Calculated properties

Crystal; Space group; Theory; Remark; Result
groutite (MnO(OH)); -; r2SCAN+U; -; volume of the conventional unit cell (16 atoms) 141.6 Å³
CsK2Mn2F9; P-62c; PBE+U; -; "volume of the conventional unit cell 495.6 Å³; number of atoms in the cell 28; volume per atom 17.70 Å³"
CrFeCoPb; F-43m, no. 216; r2SCAN; -; "volume of the conventional unit cell 227.6 Å³; number of atoms in the cell 16; volume per atom 14.23 Å³"
SmRh2InBi; I4mm, no. 107; PBEsol; -; "volume of the conventional unit cell 222.6 Å³; number of atoms in the cell 10"
BaFe2Se4; I4/m, no. 87; PBEsol; not the ground state; "volume of the conventional unit cell (Z = 2) 309.0 Å³; volume per atom 22.07 Å³"
BaCaAg3; Cmcm; r2SCAN+rVV10; -; "volume of the conventional unit cell 557.6 Å³; number of formula units Z 4"
Ta3Ni; P4/mmm; EAM (force field); -; volume of the conventional unit cell (4 atoms) 64.10 Å³
C3Br6; P-1, no. 2; rVV10; -; "volume of the conventional unit cell 448.3 Å³; number of atoms in the cell 18"
In3Ag5O4; Pm; PBE; -; "volume of the conventional unit cell (Z = 1) 223.6 Å³; volume per atom 18.63 Å³"
Zr2Ni3Si4; Cmce, no. 64; r2SCAN; -; "volume of the conventional unit cell (Z = 4) 486.7 Å³; volume per atom 13.52 Å³"
α-PbF2; Pnma, no. 62; PBEsol; -; volume of the conventional unit cell (Z = 4) 188.7 Å³
ScLa2Y; I-4m2; HISS; -; "volume of the conventional unit cell 278.1 Å³; number of atoms in the cell 8"
MgZnBiSbN4; I-4m2, no. 119; revPBE; -; volume of the conventional unit cell (Z = 2) 211.9 Å³
B2 SbIn; -; PBE; -; "volume of the conventional unit cell 55.10 Å³; number of formula units Z 1; volume per atom 27.55 Å³"
ScAlCO; R-3m, no. 166; r2SCAN; -; volume of the conventional unit cell (hexagonal axes, 24 atoms) 278.4 Å³
Ti5CuAl4; P4/mmm, no. 123; PBEsol; -; "volume of the conventional unit cell (10 atoms) 153.5 Å³; volume per atom 15.35 Å³"
CrSi2-type TaGe2; -; HSE12s; -; "volume of the conventional unit cell 143.1 Å³; number of atoms in the cell 9"
C6H15N3O7; P21; rVV10; -; "volume of the conventional unit cell (62 atoms) 528.2 Å³; volume per atom 8.520 Å³"
Ca4SnGeSe6; C2/m, no. 12; SevenNet-l3i5 (machine-learned potential); -; "volume of the conventional unit cell 635.7 Å³; number of formula units Z 2"
Ca2CoTaO6; P2_1/m, no. 11; PBEsol; -; volume of the conventional unit cell (20 atoms) 219.6 Å³
Sn3As4; P-43m, no. 215; PBEsol+D3(BJ); -; "volume of the conventional unit cell (7 atoms) 180.7 Å³; volume per atom 25.81 Å³"
Na7O2(PO4); P2_13, no. 198; PBEsol; -; volume of the conventional unit cell (56 atoms) 749.8 Å³
TiAl2N3; Pmmn; MACE-MPA-0 (machine-learned potential); -; volume of the conventional unit cell (Z = 2) 106.5 Å³
CsMgZn3P3; Pmm2, no. 25; PBEsol; -; volume of the conventional unit cell (8 atoms) 172.1 Å³
Ni3Sb; Pm-3m, no. 221; SG4; -; volume of the conventional unit cell (Z = 1) 49.88 Å³
Mg3CdS4; P-4m2, no. 115; SG4; -; "volume of the conventional unit cell 183.8 Å³; number of formula units Z 1; volume per atom 22.98 Å³"
InBAsSb; Pmm2, no. 25; PBE+D4; -; volume of the conventional unit cell (Z = 1) 92.03 Å³
Sr2BiSnO6; P2_1/c, no. 14; r2SCAN; -; "volume of the conventional unit cell 289.0 Å³; number of atoms in the cell 20"
BiScSb2Te6; R3m, no. 160; r2SCAN+D3(BJ); -; volume of the conventional unit cell (hexagonal axes, 30 atoms) 977.1 Å³
Cu3Ga; Pm-3m; r2SCAN; -; "volume of the conventional unit cell 48.56 Å³; number of formula units Z 1"
NbIr; P4/mmm; LDA; -; "volume of the conventional unit cell (2 atoms) 30.58 Å³; volume per atom 15.29 Å³"
IrRh4; I4/m, no. 87; r2SCAN; -; "volume of the conventional unit cell 138.0 Å³; number of formula units Z 2"